Simulation summary

YCu6O8Br in Fm-3m was studied in r2SCAN meta-GGA, where its plasma energy ħω_p equals 1.29 eV, its √⟨v_F²⟩ equals 2.65 ×10⁵ m/s, its ρλ equals 80.1 ×10⁻¹⁶ Ω m² and its current spin polarization equals 100 %. Within DD-RSH-CAM, Sn on Ga's site in wurtzite GaAs in P63mc is found to have a (0/1+) thermodynamic transition level above the valence band edge of 1.52 eV and a (0/1+) thermodynamic transition level below the conduction band edge of 0.00 eV. Measurements on GaAs (F-43m) find a defect level below the conduction band of 0.006 eV (for Sn, simple donor). Measurements on GaAs (zincblende, F-43m) find a defect level below the conduction band of 0.006 eV (for Sn, donor). Within r2SCAN+rVV10 with HSE06 band edges, S-site Cl (Cl_S) in orpiment (As₂S₃) (reduced coordinates (0.06, 0.71, 0.12), position 4e) is found to have a (0/1+) thermodynamic transition level above the valence band edge of 1.44 eV, a (0/1+) thermodynamic transition level below the conduction band edge of 1.28 eV, a (1-/0) thermodynamic transition level above the valence band edge of 2.16 eV and a (1-/0) thermodynamic transition level below the conduction band edge of 0.56 eV. Ni substituting for Cu (next to 4 Cu, 2 Ge and 6 Zn) in Cu6Zn5Ge in P2/m (1 in 12) was studied in DFT (PBEsol), where its energy of substitution equals -0.46 eV. Within r2SCAN meta-GGA, Pt₆ZnGa₈ in R3̄, No. 148 is found to have a R at λ = 450 nm of 50 %, a R at λ = 550 nm of 48 %, a R at λ = 633 nm of 44 % and a R at λ = 650 nm of 44 %. AgBiOS in Pcca, No. 54 was studied in r2SCAN meta-GGA, where its hole effective mass along the c axis equals 0.34 mₑ, its hole effective mass along the b axis equals 1.5 mₑ and its a-axis hole mass m_h,a equals 1.9 mₑ. tetragonal Mo5Si3 in I4/mcm was studied in r2SCAN meta-GGA, where its unscreened Drude plasma energy equals 3.43 eV, its minimum Drude plasma frequency over polarization directions equals 3.29 eV, its lowest plasmon energy ħω_pl equals 22.69 eV, its total solar absorptance of an opaque surface equals 38 %, its luminous transmittance T_lum for a 10 nm thin film equals 19 % and its width of the photon-energy range with hyperbolic dispersion equals 0.00 eV. BaIn2Ge2 in Pnma was studied in r2SCAN meta-GGA, where its Ge 4s electron count per atom (filled states) equals 1.4, its DOS-weighted average of E − E_F over occupied Ge 4s states equals -8.70 eV, its Ge 4p electron count per atom (filled states) equals 3.2 and its DOS-weighted average of E − E_F over occupied Ge 4p states equals -2.81 eV. Within HSE06 hybrid DFT, Ni₂TiO₄ in Cmmm, No. 65 is found to have a mean altermagnetic spin-splitting energy calculated with the HSE06 hybrid functional of 0.073 eV. Mg₁₄ZrGa in Amm2, No. 38 was studied in r2SCAN meta-GGA, where its volume-normalized absorption cross section of a small nanosphere in water (400–700 nm) equals 9.7 μm²/μm³ and its volume-normalized absorption cross section of a small nanosphere in water (700–1350 nm) equals 2.4 μm²/μm³. Within r2SCAN+U, EuTiF₆ in Fm3̄m, No. 225 is found to have an A_ex of 0.09 pJ/m. TmAu(110) (Pm3̄m) grown on SrCaGe(100) (Pnma) was studied in r2SCAN+rVV10 (remark: this method failed a lab check: work of separation), where its work of interfacial separation equals 1.18 J m-2. Y5Ag4Ga in P4/mmm was studied in r2SCAN meta-GGA, where its R at λ = 450 nm equals 39 %, its R at λ = 550 nm equals 48 %, its R at λ = 633 nm equals 52 % and its R at λ = 650 nm equals 53 %. Li₈InO₆ in R3̄, No. 148 was studied in r2SCAN meta-GGA, where its density of states at the Fermi energy equals 0.46 per eV per atom. Within r2SCAN meta-GGA, RhZnSn in P4/nmm is found to have a G of 37.0 GPa, a modulus of elasticity of 102 GPa, a transverse contraction ratio of 0.37, a density of 9.46 g/cm³, a bulk modulus of 135 GPa and a universal elastic anisotropy index of 8.1. Within DFT (PBEsol), PbHgSeTe in P3m1, No. 156 (constrained to the CdHgSeTe lattice) (remark: doubtful: a control may not isolate what it is meant to, or may not be quite as described) is found to have a min. optical phonon freq. at Γ (imag. as negative) of -25.84 cm^-1. Ba₂Pd₆InP in R3̄m, No. 166 was studied in r2SCAN meta-GGA, where its average volume per atom equals 22.3 Å³ per atom. La2Pt9Al in Cmmm was studied in r2SCAN meta-GGA, where its elastic stiffness constant C11 equals 263 GPa, its elastic stiffness constant C12 equals 136 GPa, its elastic stiffness constant C13 equals 134 GPa, its elastic stiffness constant C22 equals 275 GPa, its elastic stiffness constant C23 equals 125 GPa and its elastic stiffness constant C33 equals 335 GPa. PdSb₂F₁₂ in P1̄, No. 2 was studied in r2SCAN+SOC (remark: The undoped crystal's own electrons and holes change the coefficient by 10 μV/K or more up to 10¹⁹ per cm³ at 600 K and up to 10²⁰ at 900 K, and the second set's often at heavier doping and lower temperature too. Those values, of which some even have their sign reversed, hang on the gap, and on giving electrons and holes the same relaxation time. r2SCAN usually makes a gap too narrow. HSE06 gives these bands a gap of 2.87 eV; The holes are so heavy that they may hop rather than move in bands, which the calculation assumes), where its conductivity-to-relaxation-time ratio (undoped, most conductive direction, 600 K) equals 0.0076 ×10¹⁸ per Ω m s, its conductivity-to-relaxation-time ratio (undoped, most conductive direction, 900 K) equals 0.14 ×10¹⁸ per Ω m s, its undoped σ/τ along the second-best conducting axis at 600 K equals 0.0011 ×10¹⁸ per Ω m s, its undoped σ/τ along the second-best conducting axis at 900 K equals 0.017 ×10¹⁸ per Ω m s, its undoped σ/τ along the least conducting axis at 600 K equals 8.4e-05 ×10¹⁸ per Ω m s and its undoped σ/τ along the least conducting axis at 900 K equals 0.0012 ×10¹⁸ per Ω m s. Within HSE06 hybrid DFT, C6H14ClGdN10O7 in P-1 is found to have a computed band gap of 5.42 eV. Within DD-RSH-CAM, Sn on Bi's site in Sr2Bi2O2S3 in C2/m is found to have a (1-/1+) thermodynamic transition level above the valence band edge of 1.03 eV and a (1-/1+) thermodynamic transition level below the conduction band edge of 1.24 eV. ZrRhSi in P2₁/m, No. 11 was studied in r2SCAN meta-GGA, where its minimum rhodium–silicon bond distance d_min equals 2.42 angstrom and its minimum zirconium–silicon bond distance d_min equals 2.75 angstrom. A (110) slab of Mg₃BN₃ in P4/mmm, No. 123 (top layer Mg₃BN₃, then Mg₃BN₃) was studied in r2SCAN meta-GGA, where its surface energy σ equals 0.82 J m-2. Within r2SCAN+rVV10, NpOCl₂ in Immm, No. 71 is found to have a heat of formation of -2.71 eV/atom. In the lab, NpOCl2 (Pbam) shows a formation enthalpy of -245.6 kcal/mol, or -2.663 eV/atom (298 K, solution calorimetry). Within r2SCAN+rVV10, Ag₂GaGeSe₄ in I4̄, No. 82 is found to have a ⟨V_Bader⟩(Ag) of 23.6 Å³, a ⟨V_Bader⟩(Ga) of 15.1 Å³, a ⟨V_Bader⟩(Ge) of 19.7 Å³ and a ⟨V_Bader⟩(Se) of 30.6 Å³. Within SCAN+rVV10, Bi2O2Te in I4/mmm (+2.4% biaxial strain in the (100) plane, other dimensions held) is found to have a near-Fermi-level density of states (DOS, window half-width ≈ 0.2 eV) of 0.054 states/eV per atom, an energy relative to the unstrained structure of 11.10 meV/atom and an average of the two in-plane principal stresses (tension taken as positive) of 3.760 GPa. Ga on a lattice site complexed with Au on a lattice site (Ga_Si–Au_Si) in diamond cubic Si in Fd3̄m, No. 227 was studied in HSE06 hybrid DFT, where its (0/1+) thermodynamic transition level above the valence band edge equals 0.20 eV, its (0/1+) thermodynamic transition level below the conduction band edge equals 0.94 eV, its (1-/0) thermodynamic transition level above the valence band edge equals 0.68 eV, its (1-/0) thermodynamic transition level below the conduction band edge equals 0.47 eV, its (2-/1-) thermodynamic transition level above the valence band edge equals 1.09 eV and its (2-/1-) thermodynamic transition level below the conduction band edge equals 0.05 eV. Mn₅Si₃ in Cmmm, No. 65 was studied in r2SCAN meta-GGA, where its Mn 3d projected DOS at the Fermi level (states/eV per Mn atom) equals 0.74 and its Si 3p projected DOS at the Fermi level (states/eV per Si atom) equals 0.15. Within r2SCAN meta-GGA, CaYAuSe₃ in P2₁/m, No. 11 is found to have a minimum gold–selenium bond distance d_min of 2.63 angstrom, a minimum yttrium–selenium bond distance d_min of 2.86 angstrom and a minimum calcium–selenium bond distance d_min of 3.00 angstrom. Within r2SCAN+rVV10, TaPdSe₅ in Cmcm, No. 63 is found to have a density of states at the Fermi energy of 0.21 per eV per atom. Within HSE06 hybrid DFT, a (001) slab of ZnInGaTe₃S in P1, No. 1 (top layer half a layer of Ga, then 2 Te, from the bulk band edges) is found to have a surface ionization potential (IP) of 5.39 eV. LiErSe₂ in R3̄m, No. 166 was studied in r2SCAN meta-GGA (remark: 4f levels left out), where its dE_g/dP equals -90.1 meV/GPa, its computed band-gap deformation potential dE_g/d ln V equals 4.03 eV and its bulk modulus equals 44.7 GPa.